First-principles data

Q: What does DFT-PBEsol give for NaGaBi (space group C2/m, no. 12) (remark: doubtful)?
A: The cell volume (12 atoms) is 341.2 Å³.

Q: What does SevenNet-l3i5 (machine-learned potential) give for RbAg₄In₆ (space group P6̄m2, no. 187)?
A: The cell volume is 279.6 Å³ and the number of formula units Z is 1.

Q: What does DFT-r2SCAN give for NbSeBr (space group C2/m, no. 12)?
A: The cell volume (Z = 4) is 301.7 Å³ and the volume per atom is 25.14 Å³.

Task: estimate the DFT-PBEsol result for SrTiO₃ (space group R3m, no. 160).
Answer: cell volume (hexagonal axes) 177.6 Å³ and number of formula units Z 3

Q: What does DFT-r2SCAN give for Cs₂Rh₂Se₃S (space group Cm, no. 8)?
A: The cell volume is 396.3 Å³ and the number of formula units Z is 2.

Task: estimate the PBE+D3(BJ) result for GeS2 (space group P42/nmc).
Answer: cell volume (6 atoms) 131.1 Å³

Q: What does SevenNet-l3i5 (machine-learned potential) give for Li₂NbSbO₆ (space group R3̄, no. 148)?
A: The cell volume (hexagonal axes) is 328.6 Å³ and the number of formula units Z is 3.

Task: estimate the PET-OMat-S (machine-learned potential) result for Hf₂Pt₆C (space group Fm3̄m, no. 225).
Answer: cell volume (36 atoms) 566.3 Å³

Q: What does DFT-PBEsol give for tetragonal BaMoO₄?
A: The cell volume is 392.0 Å³ and the number of formula units Z is 4.

Q: What does HISS give for Pb2CdSnSe4 (space group R-3m)?
A: The cell volume (hexagonal axes) is 646.4 Å³ and the number of atoms in the cell is 24.

Task: estimate the DFT-r2SCAN result for RbTlO₂ (space group I4̄2d, no. 122).
Answer: cell volume (Z = 4) 320.8 Å³

Q: What does DFT-r2SCAN give for LiCa₂NTe (space group C2/m, no. 12)?
A: The cell volume is 204.0 Å³, the number of atoms in the cell is 10 and the volume per atom is 20.40 Å³.